First-principles data

Crystal; Space group; Method; Remark; Result
CdZn3Mg4Se8; C2; DFT-PBEsol; -; "unit cell volume 798.2 Å³; number of formula units Z 2; volume per atom 24.95 Å³"
bcc molybdenum; -; LAK; -; "unit cell volume 32.67 Å³; number of atoms in the cell 2"
PtAlO4; Cmmm; MS0; -; "unit cell volume 118.9 Å³; number of atoms in the cell 12; volume per atom 9.910 Å³"
dicobalt boride; I4/mcm; MS-B86bl; -; "unit cell volume 103.3 Å³; number of formula units Z 4"
InCo2Zr2; P4/mbm; DFT-PBEsol; -; unit cell volume (10 atoms) 164.1 Å³
MnCo4Ge6; I-42m; hybrid DFT (HSE06); -; unit cell volume (Z = 2) 313.9 Å³
In6P5As; Pmm2; PET-OMat-S (machine-learned potential); -; unit cell volume (Z = 1) 323.4 Å³
Pr5B2C5; P4/ncc; DFT (r2SCAN); -; unit cell volume (Z = 4) 836.6 Å³
Zn2HgSSe2; Cm; DFT (r2SCAN); -; unit cell volume (Z = 2) 283.0 Å³
Y2Rh4IrB4; Fmmm; DFT (r2SCAN); -; "unit cell volume 595.8 Å³; number of formula units Z 4"
langasite-type CNGS; -; r²SCAN+rVV10; -; unit cell volume (23 atoms) 279.4 Å³
Co2IrCu3Al3; Fmm2; DFT-PBEsol; -; unit cell volume (Z = 4) 434.7 Å³
WNb; P4/nmm; r²SCAN+SOC; -; "unit cell volume (8 atoms) 134.2 Å³; volume per atom 16.78 Å³"
PuLiCsO3; P2_1/m; r²SCAN+U; -; "unit cell volume (12 atoms) 216.7 Å³; volume per atom 18.06 Å³"
Cr3W2N5; P-6m2; TM; -; "unit cell volume 90.11 Å³; number of formula units Z 1"
Pb2Mn2Yb; I4/mmm; DFT-PBEsol; not the ground state; "unit cell volume 214.9 Å³; number of formula units Z 2"